compound; space group; system; functional; spatial walk-off in the optimum phase-matching direction for SHG of 1064 nm light [deg]; birefringence at a wavelength of 1064 nm; shortest phase-matching SHG output wavelength [nm]
ZnV2TeO8; P-4, No. 81; wavelength: 1064; crystal optics for second-harmonic generation (r²SCAN's bands, shifted to HSE06's gap); 3.9; 0.125; 337